First-principles data

With r2SCAN+rVV10, we obtain for monoclinic Rb₂MgHfS₄ (P2/c) a cell volume V (Z = 2) of 381.3 Å³ and a volume per atom of 23.83 Å³.

With MACE-MPA-0 (machine-learned potential), we obtain for rhombohedral Mn₃GaVSe₈ (R3m) a cell volume V (hexagonal axes, Z = 3) of 835.3 Å³.

Calculations on tetragonal Mn₇GaN₂ (P4/mmm) with DFT (r2SCAN) yield a cell volume V of 124.6 Å³ and a number of formula units Z of 1.

Calculations on tetragonal Mg₂AsH (I4̄2d) with DFT (r2SCAN) yield a cell volume V (Z = 4) of 307.7 Å³.